We ran r2SCAN+rVV10 on ScNb3C4 (space group P4/mmm) and found that its total spin moment is 0.00 μB per formula unit.

We ran r2SCAN+rVV10 on Fe4SnSe3S2 (space group P1) and found that its total spin moment is 0.00 μB per formula unit.

When PuNi3-type YNi3 is calculated with DFT-PBE, the total spin moment is 0.33 μB per formula unit.

When Cs3Sc8S12 (space group P2/m) is calculated with r2SCAN+rVV10, the total spin moment is 0.00 μB per formula unit.

We ran DFT-PBE on SrLa4Y5 (space group P-6m2) and found that its total spin moment is 0.00 μB per formula unit.

We ran SOGGA on TiCo4Ni4 (space group I4/mmm) (remark: another spin order may be lower) and found that its total spin moment is 6.73 μB per formula unit.

We ran DFT-PBEsol on CrAl4 (space group I4/m) and found that its total spin moment is 0.47 μB per formula unit.

When Nb3Ag5 (space group C2/m) is calculated with DFT (r2SCAN), the total spin moment is 0.00 μB per formula unit.

We ran DFT (r2SCAN) on Y3Ni2Si2I (space group P6_3/mmc) and found that its total spin moment is 0.00 μB per formula unit.

We ran DFT (r2SCAN) on Mn2Co3Si (space group P6_3/mmc) and found that its total spin moment is 12.35 μB per formula unit.

When Sm3Ni6Sb5 (space group P2_1/m) is calculated with r2SCAN+rVV10 (remark: 4f moments left out), the total spin moment is 0.00 μB per formula unit.

We ran DFT (r2SCAN) on Ag4TeS5 (space group I4/m) and found that its total spin moment is 0.00 μB per formula unit.